Task: estimate the r2SCAN meta-GGA result for hexagonal ScGa3 (P63/mmc, No. 194).
Answer: magnetic moment per atom 0.00 μB per atom

Q: What does r2SCAN meta-GGA give for trigonal InTiO3 (P-31m, No. 162)?
A: The magnetic moment per atom is 0.00 μB per atom.